Calculated properties

PBEsol+D3 predicts that CsRbK4Te2H2 in I4/mmm has a calculated band gap of 2.26 eV.

DFT (PBEsol) gives PbPt₂Sc in Fm3̄m, cubic (lattice parameters set to ScCo₂Pb values) a lowest zone-centre optic mode frequency (negative when imaginary) of 104.8 cm⁻¹.

DFT (r2SCAN) predicts that EuBiW2O9 in Pnma has a mean atoms-in-molecules (AIM) charge on Eu of 2.23 e, a mean atoms-in-molecules (AIM) charge on Bi of 1.99 e, a mean atoms-in-molecules (AIM) charge on W of 3.07 e and a mean atoms-in-molecules (AIM) charge on O of -1.15 e.

DFT (r2SCAN) gives Ni₆La₅ in Cmmm, orthorhombic an orbital-resolved DOS at EF for La 5d (eV⁻¹ per La atom) of 0.91, an orbital-resolved DOS at EF for La 4f (eV⁻¹ per La atom) of 0.082 and an orbital-resolved DOS at EF for Ni 3d (eV⁻¹ per Ni atom) of 0.49.

DFT (r2SCAN) gives the (001) face of BePt₆RhTiSi in Imm2, orthorhombic an E_surf of 1.82 J/m2.

r²SCAN with spin–orbit coupling gives holes in Sr4Bi2S in Cmce (remark: The undoped crystal's own electrons and holes change the coefficient by 10 μV/K or more up to 10¹⁸ per cm³ at 900 K, and the second set's often at heavier doping and lower temperature too. Those values hang on the gap, and on giving electrons and holes the same relaxation time. r2SCAN usually makes a gap too narrow. HSE06 gives these bands a gap of 0.62 eV) a S at carrier concentration 1e+18 cm⁻³ and T = 600 K of 504 uV/K, a S at carrier concentration 1e+19 cm⁻³ and T = 600 K of 316 uV/K, a S at carrier concentration 1e+20 cm⁻³ and T = 600 K of 163 uV/K and a S at carrier concentration 1e+21 cm⁻³ and T = 600 K of 57 uV/K.

DFT (r2SCAN) gives AcCuAsH in P3m1 a conduction-band effective mass of 0.22 mₑ.

HSE06 with spin–orbit coupling gives electron carriers in MgCaSrP₂ in Cmc2₁, orthorhombic a S at carrier concentration 1e+18 cm⁻³ and T = 300 K of -394 uV/K, a S at carrier concentration 1e+19 cm⁻³ and T = 300 K of -204 uV/K and a S at carrier concentration 1e+20 cm⁻³ and T = 300 K of -64 uV/K.

r²SCAN with spin–orbit coupling gives LaCsTeBr₂ in Cmcm, orthorhombic a valence-band spin splitting of 0.00 meV, a valence-band spin-splitting coefficient α of 0.00 eV Å, a conduction-band spin splitting of 0.00 meV and a conduction-band spin-splitting constant α of 0.00 eV Å.

Boltzmann equation in r²SCAN gives ZrCuSiAs-type LaZnAsO in P4/nmm a relative coherence contribution to the lattice thermal conductivity at 300 K (BTE, r2SCAN) of 2.49 %, a ratio of maximum to minimum directional lattice thermal conductivity at 300 K from the Boltzmann transport equation with the r2SCAN functional of 2.41, a lattice contribution to the thermal conductivity along the least conducting axis at 300 K, calculated by solving the BTE with the r²SCAN functional of 3.18 W/m-K, a mean relative spectral width of the phonon modes at 300 K from Boltzmann transport theory at the r²SCAN level of 1.96 % and a Tr(κL)/3 at 300 K from DFT (r2SCAN) and the Boltzmann transport equation of 6.17 W/m-K.

DFT (r2SCAN) gives Ga₉Pt₂Sc₃ in Immm, orthorhombic a resistivity × MFP, worst axis of 39.4 ×10⁻¹⁶ Ω m².

DFT (r2SCAN) gives Ga₂AgSr in R3̄m, rhombohedral a principal component of the electric field gradient at the strontium site of -0.76 ×10²¹ V/m², an EFG asymmetry parameter η at the Sr site of 0.00, an abs(CQ) for Sr of 5.61 MHz, a highest nuclear quadrupole resonance frequency of strontium of 0.935 MHz, a principal component of the electric field gradient at the silver site of 8.21 ×10²¹ V/m² and an EFG asymmetry parameter η at the Ag site of 0.00.